Simulation summary

tetragonal ZrO2(001) with a tetragonal SrTiN2(001) overlayer; r2SCAN+rVV10 with HSE06 band edges; VBO (SrTiN2 − ZrO2) 3.76 eV; CBO (SrTiN2 − ZrO2) -0.01 eV
P-3m1 La2O2Se(01-11) on P63/m LaBr3(10-11); r2SCAN+rVV10 with HSE06 band edges; VBO (La2O2Se − LaBr3) 1.76 eV; CBO (La2O2Se − LaBr3) 0.62 eV
orthorhombic Ca2Si(100) with a rhombohedral SrCN2(11-20) overlayer; r2SCAN+rVV10 with HSE06 band edges; VBO (SrCN2 − Ca2Si) -3.13 eV; CBO (SrCN2 − Ca2Si) 0.60 eV
orthorhombic P(010) with a hexagonal AcBr3(10-10) overlayer; r2SCAN+rVV10 with HSE06 band edges; VBO (AcBr3 − P) -2.99 eV; CBO (AcBr3 − P) 1.54 eV
cubic Si(110) with a tetragonal AgInSe2(101) overlayer; r2SCAN+rVV10 with HSE06 band edges; VBO (AgInSe2 − Si) -0.33 eV; CBO (AgInSe2 − Si) -0.56 eV
triclinic HfZrO4(001) [baddeleyite (001)] with an orthorhombic Ba2ZnBi2(010) overlayer; r2SCAN+rVV10 with HSE06 band edges; VBO (Ba2ZnBi2 − HfZrO4) 4.55 eV; CBO (Ba2ZnBi2 − HfZrO4) -0.787 eV
SnSe(010) (Cmcm) with a cubic InP(100) overlayer; r2SCAN+rVV10 with HSE06 band edges; VBO (InP − SnSe) -0.514 eV; CBO (InP − SnSe) 0.379 eV
tetragonal Zr3GeO8(001) with a monoclinic HfZrO4(001) [ferroelectric hafnia (100)] overlayer; r2SCAN+rVV10 with HSE06 band edges; VBO (HfZrO4 − Zr3GeO8) 0.21 eV; CBO (HfZrO4 − Zr3GeO8) 0.21 eV
cubic SrTiO3(100) with a cubic NaCl(100) overlayer, lattice match 2; r2SCAN+rVV10 with HSE06 band edges; VBO (NaCl − SrTiO3) -0.640 eV; CBO (NaCl − SrTiO3) 2.71 eV
Pnnm In4Te3(010) on I-43d Th3P4(110); r2SCAN+rVV10 with HSE06 band edges; VBO (In4Te3 − Th3P4) 0.674 eV; CBO (In4Te3 − Th3P4) 0.595 eV
orthorhombic CaTiO3(010) with a rhombohedral LiCoO2(10-14) overlayer; r2SCAN+rVV10 with HSE06 band edges; VBO (LiCoO2 − CaTiO3) 0.90 eV; CBO (LiCoO2 − CaTiO3) 1.23 eV
P-6m2 InSe(0001) on F-43m CdS(111)B, fit 2; r2SCAN+rVV10 with HSE06 band edges; VBO (InSe − CdS) -0.000724 eV; CBO (InSe − CdS) -1.01 eV
F-43m GaAs(110) on R3m BaTiO3(11-20), fit 2; r2SCAN+rVV10 with HSE06 band edges; VBO (GaAs − BaTiO3) 2.32 eV; CBO (GaAs − BaTiO3) -0.0382 eV
rhombohedral Bi2Te2Se(0001) with a hexagonal BaAgP(0001) overlayer; r2SCAN+rVV10 with HSE06 band edges; VBO (BaAgP − Bi2Te2Se) 1.05 eV; CBO (BaAgP − Bi2Te2Se) 1.49 eV
P42/mnm TiO2(100) on Pbam PbZrO3(011); r2SCAN+rVV10 with HSE06 band edges; VBO (TiO2 − PbZrO3) -0.863 eV; CBO (TiO2 − PbZrO3) -1.02 eV
orthorhombic CaH2(001) with a hexagonal LaSeF(10-10) overlayer; r2SCAN+rVV10 with HSE06 band edges; VBO (LaSeF − CaH2) -0.04 eV; CBO (LaSeF − CaH2) -1.73 eV
cubic InAs(110) with a tetragonal InGaAs2(112) [zincblende (110)] overlayer, lattice match 2; r2SCAN+rVV10 with HSE06 band edges (remark: not checked against measurements); VBO (InGaAs2 − InAs) 0.06 eV; CBO (InGaAs2 − InAs) 0.33 eV
I-42d AgInS2(110) on Fd-3m Ge(110); r2SCAN+rVV10 with HSE06 band edges (remark: not checked against measurements); VBO (AgInS2 − Ge) -1.39 eV; CBO (AgInS2 − Ge) -0.60 eV
cubic InP(110) with a cubic Dy2O3(110) overlayer; r2SCAN+rVV10 with HSE06 band edges (remark: 4f levels left out); VBO (Dy2O3 − InP) -1.91 eV; CBO (Dy2O3 − InP) 2.20 eV
tetragonal CuInS2(103) with a tetragonal CuAlS2(103) overlayer; r2SCAN+rVV10 with dielectric-dependent hybrid r2SCAN band edges (remark: not checked against measurements); VBO (CuAlS2 − CuInS2) -0.50 eV; CBO (CuAlS2 − CuInS2) 1.78 eV
Cmc21 Mg2PN3(100) on P63/mmc Na3P(0001); r2SCAN+rVV10 with HSE06 band edges; VBO (Mg2PN3 − Na3P) -0.99 eV; CBO (Mg2PN3 − Na3P) 3.00 eV
Pm-3m RbGeI3(110) on F-43m BAs(110); r2SCAN+rVV10 with HSE06 band edges; VBO (RbGeI3 − BAs) 0.49 eV; CBO (RbGeI3 − BAs) -0.91 eV
tetragonal AlInP2(112) [zincblende (110)] with a tetragonal InGaAs2(112) [zincblende (110)] overlayer; r2SCAN+rVV10 (remark: not checked against measurements); VBO (InGaAs2 − AlInP2) 0.68 eV; CBO (InGaAs2 − AlInP2) -0.89 eV
cubic TlBr(100) with a cubic ZnTe(110) overlayer; r2SCAN+rVV10 with HSE06 band edges; VBO (ZnTe − TlBr) -0.32 eV